When Sn4GeSeTe4 in R3m is calculated with PET-MAD-S 1.6 (machine-learned potential), the cell volume V (hexagonal axes) is 930.7 Å³ and the number of formula units Z is 3.
When V6CoAu in Pm-3, No. 200 is calculated with r²SCAN, the volume of the unit cell (Z = 1) is 107.1 Å³.
When GeBiSbS4 in I-4m2, No. 119 is calculated with optB88-vdW, the volume of the conventional unit cell is 340.5 Å³ and the number of formula units Z is 2.
We ran LDA on Mg2LaPd2 in Fmmm and found that its conventional cell volume is 406.2 Å³ and its number of formula units Z is 4.
When TaNbO3 in Cm, No. 8 is calculated with LDA, the cell volume V is 220.5 Å³ and the number of atoms in the cell is 20.
We ran PBE on ordered Zr0.5Ti0.5O2 in Pc, No. 7 and found that its cell volume is 134.3 Å³ and its number of atoms in the cell is 12.
When Sc2Cu2Sn in Cmmm, No. 65 is calculated with SevenNet-0 (machine-learned potential), the volume of the conventional unit cell (Z = 2) is 184.5 Å³.
We ran r2SCAN+rVV10 on Dy3Pd2In3 in P-62m, No. 189 and found that its unit cell volume (8 atoms) is 181.9 Å³.
We ran r²SCAN on YZnSi in P63/mmc, No. 194 and found that its volume of the conventional unit cell is 117.2 Å³ and its number of atoms in the cell is 6.
We ran r²SCAN on CaHgGeO4 in Cmcm, No. 63 and found that its cell volume V (Z = 4) is 390.3 Å³.
We ran PBEsol on Ti2NbVN4 in Pmmm, No. 47 and found that its conventional cell volume is 75.36 Å³ and its number of formula units Z is 1.
When RuRhNiCo in Cmm2, No. 35 is calculated with PBEsol, the unit cell volume is 99.06 Å³, the number of formula units Z is 2 and the volume per atom is 12.38 Å³.
We ran HSE06 on LuScAl2O6 in P21/m, No. 11 and found that its cell volume V (20 atoms) is 192.2 Å³.
We ran PBEsol on FeCoP in P-62m and found that its cell volume (Z = 3) is 94.54 Å³.
When CeThN2Te in I4mm, No. 107 is calculated with r²SCAN, the volume of the conventional unit cell is 213.4 Å³ and the number of atoms in the cell is 10.
We ran r2SCAN+U+rVV10 on K3Mn2I2Cl5 in I4/mmm and found that its unit cell volume (Z = 2) is 690.0 Å³.